compound	symmetry	theory	result
orthorhombic As₅GaNi₆	Pmmn, orthorhombic	r2SCAN+rVV10	magnetic moment per formula unit 0.00 μB
LaAu3CdIn3	Pmm2	r2SCAN	magnetic moment 0.00 μB per formula unit